[r²SCAN+rVV10] amorphous Si–Na–B–O (24.3 at.% Si, 13.4 at.% Na, 2.8 at.% B and 59.5 at.% O) (remark: a learned potential made the glass): harmonic heat capacity (500 K) = 1.02 J/(g K), harmonic heat capacity (600 K) = 1.08 J/(g K)